Computed values

Ga₆AsP₅ [#146]
functional: PBEsol
unit cell volume (hexagonal axes): 736.7 Å³
number of atoms in the cell: 36

Zr₄AlN₂ [#63]
functional: r2SCAN
conventional cell volume (28 atoms): 443.5 Å³

TlCuPdPtO₄ [#12]
functional: HSE06+D3
conventional cell volume (32 atoms): 421.4 Å³

GeBO₃ [#148]
functional: HSE06
cell volume V (hexagonal axes, Z = 6): 298.5 Å³
volume per atom: 9.950 Å³

CuZnAs [#164]
functional: PBEsol
volume of the unit cell (Z = 2): 100.3 Å³
volume per atom: 16.71 Å³

MoSi2-type Au₂Al
functional: optPBE-vdW
conventional cell volume (6 atoms): 102.5 Å³

NbZrN [#129]
functional: r²SCAN+SOC
volume of the conventional unit cell: 89.26 Å³
number of formula units Z: 2
volume per atom: 14.88 Å³

RuNi₃Si₄ [#6]
functional: GFN1-xTB (tight binding)
unit cell volume (8 atoms): 113.2 Å³